First-principles data

## Sn6SiO8 (F-43m)
optB86b-vdW+U results
remark: doubtful
direction-averaged hole mass m_h (harmonic mean): 1.539 m_0